Calculations on cubic RbZnF3 with PBEsol yield a lowest optical phonon at the zone centre (negative if imaginary) of 116.7 cm⁻¹, a mean linear thermal expansion coefficient at 300 K of 18.09 10⁻⁶/K, a mean Grüneisen parameter at 300 K of 1.581, a heat capacity at constant pressure at 300 K of 116.75 J/(mol K) and an entropy at 298.15 K of 149.95 J/(mol K).
With PET-OMAD-S (machine-learned potential), we obtain for ordered In0.5Al0.5P (P3m1) a lowest optical phonon at the zone centre (negative if imaginary) of 69.61 cm⁻¹, a mean linear thermal expansion coefficient at 300 K of 3.263 10⁻⁶/K, a thermal expansion coefficient across the c axis at 300 K of 4.334 10⁻⁶/K, a thermal expansion coefficient along the c axis at 300 K of 1.121 10⁻⁶/K, a mean Grüneisen parameter at 300 K of 0.453 and a heat capacity at constant pressure at 300 K of 43.60 J/(mol K).